{"compound": "tetragonal Ga4 In1 Pd3 Sr2", "space_group": "P-4m2, No. 115", "method": "r2SCAN meta-GGA", "number of electrons in occupied 4d states per Pd atom": 9.3, "occupied Pd 4d band centre relative to E_F [eV]": -3.25, "number of electrons in occupied 5s states per In atom": 1.0, "occupied In 5s band centre relative to E_F [eV]": -6.13, "number of electrons in occupied 5p states per In atom": 2.3, "occupied In 5p band centre relative to E_F [eV]": -3.31}
{"compound": "orthorhombic Be4 S2 Se3 Zn1", "space_group": "Imm2, No. 44", "method": "r2SCAN meta-GGA", "heat of formation [eV/atom]": -1.00}
{"compound": "LaF3", "space_group": "P63/mmc", "experimental value": "LaF3 (P-3c1): band gap = 10.0 eV (approximate value)", "method": "revM06", "calculated E_g [eV]": 11.96}
{"compound": "rhombohedral Al4 As4 Cd1 Se1", "space_group": "R3m, No. 160", "method": "r2SCAN meta-GGA", "in-plane electron effective mass m*_ab [mₑ]": 0.32, "c-axis electron effective mass [mₑ]": 0.50}
{"compound": "Cr₂AlC(0001)/InGaP₂(100) [zincblende (110)] stack", "method": "r²SCAN+rVV10 with HSE06 band edges", "remark": "this method failed a lab check: a barrier's change between two metals on one substrate", "n-type Schottky barrier [eV]": 0.69, "p-type Schottky barrier [eV]": 1.09}
{"compound": "orthorhombic Ag1 Au1 Sr2", "space_group": "Pmc2₁, No. 26", "method": "r2SCAN meta-GGA", "density of states at the Fermi level [per eV per atom]": 0.50}
{"compound": "trigonal Ba2 H2 Se1", "space_group": "P-3m1, No. 164", "method": "HSE06 hybrid DFT", "calculated smallest direct band-gap energy E_g,dir [eV]": 3.29, "calculated band gap including spin-orbit coupling [eV]": 2.88}
{"compound": "tetragonal Ag1 Au1 Cl6 Fr2", "space_group": "I4/mmm, No. 139", "method": "r²SCAN+rVV10", "distance to the convex hull [meV/atom]": 0.0, "mass density [g/cc]": 5.50, "formation enthalpy with spin-orbit coupling [eV/atom]": -1.363}
{"compound": "Ge₀.₃₈₁Sn₀.₆₁₉O₂", "space_group": "P4₂/mnm, No. 136", "system": "randomly mixed alloy", "method": "r2SCAN meta-GGA", "mean separation between nearest-neighbor tin and oxygen atoms [Å]": 2.05, "mean separation between nearest-neighbor germanium and oxygen atoms [Å]": 1.92}
{"compound": "cubic Al2 La5 Ru3", "space_group": "I2₁3, No. 199", "method": "r2SCAN meta-GGA", "largest phonon frequency in the Brillouin zone [cm^-1]": 275, "average phonon frequency ⟨ω⟩ [cm^-1]": 122, "Debye temp. (from avg. phonon frequency) [K]": 234, "largest phonon band gap [cm^-1]": 89, "zero-point energy (ZPE) [meV/atom]": 22.7, "heat capacity per unit mass at constant volume and 298 K [J/(g K)]": 0.228}
{"compound": "monoclinic In2 O7 V2", "space_group": "Cm, No. 8", "system": "(010) surface, top layer In, then 2 O", "method": "r²SCAN+U", "local magnetic moment of the topmost V atoms [μ_B]": 0.01}
{"compound": "cadmium germanium diphosphide chalcopyrite", "system": "ε_biax = -0.5% in the (001) plane", "method": "PET-OMat-S (machine-learned potential)", "lowest Γ-point phonon frequency excluding acoustic modes (imaginary reported as negative) [cm^-1]": 61.36}
{"compound": "orthorhombic Ge3 V12 Zn1", "space_group": "Pmmm, No. 47", "method": "r2SCAN meta-GGA", "number of electrons in occupied 4p states per Ge atom": 3.3, "occupied Ge 4p band centre relative to E_F [eV]": -3.68}
{"compound": "hexagonal In1 Mg1 Sm1", "space_group": "P-62m, No. 189", "method": "r2SCAN meta-GGA", "largest phonon frequency in the Brillouin zone [cm^-1]": 270, "average phonon frequency ⟨ω⟩ [cm^-1]": 133, "Debye temp. (from avg. phonon frequency) [K]": 256, "largest phonon band gap [cm^-1]": 45, "zero-point energy (ZPE) [meV/atom]": 24.8, "heat capacity per unit mass at constant volume and 298 K [J/(g K)]": 0.248}
{"compound": "monoclinic Pb2 Te6 Tl3 U1", "space_group": "C2/m, No. 12", "method": "r²SCAN+rVV10", "heat of formation [eV/atom]": -0.57}
{"compound": "Cr3TeI6Br", "space_group": "P3m1", "method": "r²SCAN+U+rVV10", "in-plane electron effective mass m*_ab [mₑ]": 0.67, "c-axis electron effective mass [mₑ]": 2.2}
{"compound": "cubic Bi1 Sn1 Ti6", "space_group": "Pm-3, No. 200", "method": "r2SCAN meta-GGA", "mean Ti spin moment together with the spin it induces in its surroundings [μ_B]": 1.03}
{"compound": "TlCaO2Br", "space_group": "P21/m", "method": "r2SCAN meta-GGA", "⟨V_Bader⟩(Tl) [Å^3]": 20.4, "⟨V_Bader⟩(Ca) [Å^3]": 13.2, "⟨V_Bader⟩(Br) [Å^3]": 41.7, "⟨V_Bader⟩(O) [Å^3]": 16.4}
{"compound": "Rb2Sb4S7", "space_group": "P-1", "method": "HSE06 hybrid DFT", "calculated smallest direct band-gap energy E_g,dir [eV]": 2.77}
{"compound": "rhombohedral chromic bromide", "space_group": "R-3, No. 148", "experimental value": "Curie temperature = 32.56 K (NMR), Curie-Weiss temperature = 50 K", "method": "r²SCAN+U+rVV10", "Curie point [K]": 56, "mean-field transition temperature T_MF [K]": 91, "Curie-Weiss temperature θ_CW [K]": 91, "total magnon bandwidth W_mag [meV]": 27, "magnon stiffness [meV Å²]": 42, "exchange stiffness [pJ/m]": 0.48}
{"compound": "niobium tin carbide MAX phase", "space_group": "P6₃/mmc, No. 194", "system": "(0001) surface", "method": "r2SCAN meta-GGA", "E_vac − E_F [eV]": 4.84}
{"compound": "trigonal Ti5 V7", "space_group": "P-3m1, No. 164", "method": "r2SCAN meta-GGA", "mass density [g/cc]": 5.36}
{"compound": "trigonal C1 Nb2 S1 Te1", "space_group": "P3m1, No. 156", "method": "r2SCAN meta-GGA", "phonon energy at which the cumulative resistivity at 77 K reaches 50% of its total [meV]": 17}
{"compound": "triclinic C₁₄H₁₁N₅", "space_group": "P-1, No. 2", "method": "r²SCAN+rVV10", "valence-band separation E_v1 − E_v2 [eV]": 0.08}
{"compound": "Co4Ni5", "space_group": "I4/mmm", "method": "r²SCAN with spin–orbit coupling", "spin magnetization [T]": 1.33}
{"compound": "monoclinic Ca2 O6 Ru1 Sn1", "space_group": "P2₁/c, No. 14", "method": "r2SCAN meta-GGA", "electron DOS mass m_de [mₑ]": 5.4, "effective density of states at the conduction band edge at 300 K [cm^-3]": 3.2e+20, "CB1–CB2 separation within the CBM spin channel [eV]": 0.09, "m_h* [mₑ]": 15, "hole DOS effective mass [mₑ]": 13, "valence-band effective DOS at 300 K [cm^-3]": 1.2e+21}
{"compound": "hexagonal Ag1 Pb3 Zr5", "space_group": "P6₃/mcm, No. 193", "method": "r²SCAN, intrinsic part, bands filled at 300 K", "remark": "without its moments", "unconventional spin Hall conductivity (r²SCAN, spin polarisation along the spin flow) [ħ/e S/cm]": 51, "spin-Hall conductivity (SHC) at the r²SCAN level [ħ/e S/cm]": -199}
{"compound": "Pt₃Sn on AlGaN₂(000-1)", "method": "r2SCAN meta-GGA", "interface energy [J m⁻²]": 1.31}
{"compound": "tetragonal Ba2 Br1 In1 O3", "space_group": "P4/nmm, No. 129", "system": "ε_biax = +1% in the (001) plane", "method": "PET-OMat-S (machine-learned potential)", "E_strain [meV/atom]": 1.433, "half-trace of the in-plane stress tensor (compression negative) [GPa]": 1.146}
{"compound": "orthorhombic ordered Mg₀.₂₅Hg₀.₂₅Zn₀.₅Te", "space_group": "Ama2, No. 40", "method": "DFT-LDA", "electron band mass [mₑ]": 0.05}
{"compound": "orthorhombic Hf4 Pd1 Zn1", "space_group": "Cmmm, No. 65", "method": "r2SCAN meta-GGA", "bulk modulus B_0 [GPa]": 130}
{"compound": "Li7TaO6", "space_group": "R3", "system": "interstitial Li", "method": "HSE06 hybrid DFT", "remark": "further charges may be stable", "(+1/0) thermodynamic transition level above the valence band edge [eV]": 5.39, "(+1/0) thermodynamic transition level below the conduction band edge [eV]": 0.71}